{"compound": "NpYCa₂N₄", "space_group": "P2/m, No. 10", "method": "r²SCAN", "electrons per atom (filled shells, Y 4d)": 1.4, "band centre from the valence band top (filled shells, Y 4d) [eV]": -2.99, "electrons per atom (filled shells, Np 6d)": 1.9, "band centre from the valence band top (filled shells, Np 6d) [eV]": -3.40, "electrons per atom (filled shells, Np 5f)": 3.7, "band centre from the valence band top (filled shells, Np 5f) [eV]": -1.55}
{"compound": "Na₂Cu₂Si₄O₁₁·2H₂O", "space_group": "P1̄, No. 2", "method": "r2SCAN+U", "electrons per atom (filled shells, Cu 3d)": 9.2, "band centre from the valence band top (filled shells, Cu 3d) [eV]": -2.98, "electrons per atom (filled shells, H 1s)": 0.3, "band centre from the valence band top (filled shells, H 1s) [eV]": -7.30, "electrons per atom (filled shells, Si 3p)": 0.9, "band centre from the valence band top (filled shells, Si 3p) [eV]": -4.99}
{"compound": "RhBa₃C₄", "space_group": "C2/m, No. 12", "method": "r²SCAN", "electrons per atom (filled shells, Ba 5p)": 6.0, "band centre from the Fermi level (filled shells, Ba 5p) [eV]": -14.24, "electrons per atom (filled shells, Rh 4d)": 8.5, "band centre from the Fermi level (filled shells, Rh 4d) [eV]": -2.29, "electrons per atom (filled shells, C 2p)": 3.4, "band centre from the Fermi level (filled shells, C 2p) [eV]": -4.77}
{"compound": "Y2AgSe", "space_group": "Cmcm", "method": "r²SCAN", "electrons per atom (filled shells, Y 4d)": 2.1, "band centre from the Fermi level (filled shells, Y 4d) [eV]": -2.55, "electrons per atom (filled shells, Ag 4d)": 9.7, "band centre from the Fermi level (filled shells, Ag 4d) [eV]": -5.38, "electrons per atom (filled shells, Se 4p)": 4.6, "band centre from the Fermi level (filled shells, Se 4p) [eV]": -4.90}
{"compound": "InAg₃Sr₂Sb₄", "space_group": "P4̄m2, No. 115", "method": "r2SCAN+rVV10", "electrons per atom (filled shells, Ag 4d)": 9.8, "band centre from the Fermi level (filled shells, Ag 4d) [eV]": -5.38, "electrons per atom (filled shells, In 5s)": 1.3, "band centre from the Fermi level (filled shells, In 5s) [eV]": -5.88, "electrons per atom (filled shells, In 5p)": 2.1, "electrons per atom (filled shells, Sb 5s)": 1.7}
{"compound": "Rh₂MoZr₃", "space_group": "P4/mmm, No. 123", "method": "r²SCAN", "electrons per atom (filled shells, Zr 4d)": 2.9, "band centre from the Fermi level (filled shells, Zr 4d) [eV]": -2.45, "electrons per atom (filled shells, Mo 4d)": 5.4, "band centre from the Fermi level (filled shells, Mo 4d) [eV]": -1.58, "electrons per atom (filled shells, Rh 4d)": 8.3, "band centre from the Fermi level (filled shells, Rh 4d) [eV]": -3.10}
{"compound": "Pu₂ScK₃S₆", "space_group": "C2/m, No. 12", "method": "r2SCAN+rVV10", "electrons per atom (filled shells, S 3p)": 4.8, "band centre from the valence band top (filled shells, S 3p) [eV]": -2.85}
{"compound": "Hf2CS MAX phase", "space_group": "P63/mmc", "method": "r²SCAN", "electrons per atom (filled shells, Hf 5d)": 3.0, "electrons per atom (filled shells, C 2p)": 3.4, "band centre from the Fermi level (filled shells, C 2p) [eV]": -4.14, "electrons per atom (filled shells, S 3p)": 4.6, "band centre from the Fermi level (filled shells, S 3p) [eV]": -5.69}